Computed values

Within DFT (r2SCAN), monoclinic LiBa2NpO6 (C2/m, #12) is found to have an enthalpy of formation of -2.94 eV atom⁻¹.

B11 TiAu was studied in rMS-RPBEl (remark: doubtful: it includes the strain energy of another functional's geometry), where its enthalpy of formation equals -0.53 eV atom⁻¹.

orthorhombic Ag2TiTe3 (Cmc2_1, #36) was studied in DFT (PBEsol), where its enthalpy of formation equals -0.20 eV atom⁻¹.

monoclinic Ga3CrTe6 (P2_1/m, #11) was studied in r2SCAN+rVV10, where its enthalpy of formation equals -0.37 eV atom⁻¹.